Sr<sub>2</sub>NpTiO<sub>6</sub> [C2/m], 237Np Mössbauer spectroscopy by r2SCAN => isomer shift against NpAl2 (Np) -13 mm/s